Computed values

Calculations on the Al-Al pair (Al_Zn–Al_Zn) in wurtzite zinc(II) oxide (space group P63mc) with HSE06 yield a total magnetization for charge state q = +2 of 0 μB.
With HSE06, we obtain for La on Al's site next to a vacancy of Al in alpha-Al2O3 (space group R-3c) (remark: La_Al–v_Al(0) can rearrange into a lower defect; the host may rearrange around La_Al–v_Al(0); La_Al–v_Al can rearrange into a lower defect) a total magnetization for charge state q = 0 of 1 μB.
With HSE06, we obtain for the In-Ga pair (In_Ga–Ga_i) in monoclinic gallia a total magnetization for charge state q = +3 of 0 μB and a total magnetization for charge state q = +1 of 0 μB.
With HSE06, we obtain for the Ca-vacancy pair (Ca_Al–Vac_Al) in wurtzite aluminium nitride (remark: the host may rearrange around Ca_Al–v_Al(-1); Ca_Al–v_Al can rearrange into a lower defect) a total magnetization for charge state q = -1 of 1 μB.
Calculations on the Be-Sn pair (Be_C–Sn_C) in diamond (carbon) with HSE06 yield a total magnetization for charge state q = +1 of 1 μB, a total magnetization for charge state q = 0 of 0 μB, a total magnetization for charge state q = -1 of 1 μB and a total magnetization for charge state q = -2 of 0 μB.
With HSE06, we obtain for the Ga-P pair (Ga_Si–P_Si) in 4H-carborundum (space group P63mc) a total magnetization for charge state q = 0 of 0 μB.
With HSE06, we obtain for the Ga-La pair (Ga_Hf–La_Zr) in ordered Hf0.5Zr0.5O2 (space group Pc) (an ordered alloy) (remark: the host may rearrange around Ga_Hf–La_Zr(0)) a total magnetization for charge state q = 0 of 0 μB.
Calculations on the Hf-Ta pair (Hf_Zr–Ta_Zr) in baddeleyite (zirconium oxide) with HSE06 yield a total magnetization for charge state q = +1 of 0 μB and a total magnetization for charge state q = 0 of 1 μB.